Simulation summary

When Y12Ni5In (space group Immm) is calculated with r²SCAN, the energy above hull is 0.0 meV/atom, the cohesive energy is 4.49 eV/atom, the states at Fermi level is 0.95 per eV per atom, the unenhanced Sommerfeld coefficient is 40.1 mJ/(mol K²) and the density is 5.47 g/cm³.